Computed values

GGA-PBEsol gives CaPdBi (#216) a lowest zone-center optical phonon frequency (negative if imaginary) of 102.0 1/cm, a mean linear expansion coefficient α at 300 K of 15.77 ppm/°C, a macroscopic Grüneisen parameter at 300 K of 1.883, a C_P(T = 300 K) of 75.96 J/(mol K) and an entropy S at T = 298.15 K of 129.60 J/(mol K).

r²SCAN gives BaMg2Al2N4 (#8) a vibrational entropy S_vib at T = 50 K of 7.2 J/(mol K), a vibrational entropy S_vib at T = 100 K of 30.6 J/(mol K), a vibrational entropy S_vib at T = 200 K of 89.1 J/(mol K), a vibrational entropy S_vib at T = 298 K of 145.8 J/(mol K), a vibrational entropy S_vib at T = 600 K of 276.3 J/(mol K) and a vibrational entropy S_vib at T = 1000 K of 385.2 J/(mol K).

r²SCAN+U gives Na3CoO3 (P-1) a C_V at 50 K of 23.1 J/(mol K), a C_V at 100 K of 70.7 J/(mol K), a C_V at 200 K of 123.9 J/(mol K), a C_V at 298 K of 146.3 J/(mol K), a C_V at 600 K of 165.9 J/(mol K) and a C_V at 1000 K of 171.5 J/(mol K).

r²SCAN predicts that Y2FeRh2Ir2B4 (#69) has an energy above the convex hull of 63 meV per atom, a cohesive energy of 6.40 eV/atom, a density of states at the Fermi energy of 0.17 per eV per atom, a band value of the electronic specific heat coefficient of 4.4 mJ/(mol K²), a crystal density of 10.05 g/cm3 and a formation energy per atom including spin-orbit coupling of -0.685 eV/atom.

r²SCAN gives spinel Ge3N4 a vibrational entropy S_vib at T = 50 K of 2.1 J/(mol K), a vibrational entropy S_vib at T = 100 K of 14.7 J/(mol K), a vibrational entropy S_vib at T = 200 K of 53.2 J/(mol K), a vibrational entropy S_vib at T = 298 K of 93.1 J/(mol K), a vibrational entropy S_vib at T = 600 K of 189.7 J/(mol K) and a vibrational entropy S_vib at T = 1000 K of 272.3 J/(mol K). In experiments on Ge3N4 (phase not stated), the standard entropy is 167 J/(mol K) (298 K).

PBEsol+DMFT gives ScCo2BSi (#107) an electronic heat capacity coefficient of 5.150 mJ/(mol K²).

r²SCAN predicts that Pd5AuSe8 (F-43m) has an energy above the convex hull of 44 meV per atom, a cohesive energy of 3.43 eV/atom, a density of states at the Fermi energy of 0.50 per eV per atom, a band value of the electronic specific heat coefficient of 16.4 mJ/(mol K²), a crystal density of 7.53 g/cm3 and a formation energy per atom including spin-orbit coupling of -0.279 eV/atom.

GGA-PBEsol gives CaMg2As2 (#164) a lowest zone-center optical phonon frequency (negative if imaginary) of 110.6 1/cm, a mean linear expansion coefficient α at 300 K of 13.74 ppm/°C, a CTE perpendicular to c at 300 K of 11.73 ppm/°C, an α_c at 300 K of 17.77 ppm/°C, a macroscopic Grüneisen parameter at 300 K of 1.300 and a C_P(T = 300 K) of 117.80 J/(mol K).

r²SCAN+rVV10 gives LiMnUSe4 (#74) an energy above the convex hull of 48 meV per atom, a cohesive energy of 4.35 eV/atom, a density of states at the Fermi energy of 0.29 per eV per atom, a band value of the electronic specific heat coefficient of 4.76 mJ/(mol K²), a crystal density of 5.98 g/cm3 and a formation energy per atom including spin-orbit coupling of -1.231 eV/atom.

GGA-PBEsol predicts that AgInSTe (I212121) has a lowest zone-center optical phonon frequency (negative if imaginary) of 18.54 1/cm, a mean linear expansion coefficient α at 300 K of 2.822 ppm/°C, a macroscopic Grüneisen parameter at 300 K of 0.299, a C_P(T = 300 K) of 95.36 J/(mol K) and an entropy S at T = 298.15 K of 172.92 J/(mol K).

r²SCAN predicts that x-Ca2SiO4 (P21/c) has a C_V at 50 K of 18.2 J/(mol K), a C_V at 100 K of 52.5 J/(mol K), a C_V at 200 K of 99.4 J/(mol K), a C_V at 298 K of 125.3 J/(mol K), a C_V at 600 K of 157.5 J/(mol K) and a C_V at 1000 K of 168.0 J/(mol K). When Ca2SiO4 (γ, Pnma) is measured, the heat capacity is 30.27 cal/(mol K) (298 K).

PBEsol+DMFT predicts that NiPt (#51) (at a pressure of 9 GPa) has an electronic heat capacity coefficient of 15.312 mJ/(mol K²). As measured, Pt0.5Ni0.5 (alloy, disordered fcc, Fm-3m) at ambient pressure has a Sommerfeld coefficient of 12.81 mJ/(mol K²) (polycrystal, disordered, low-temperature specific heat).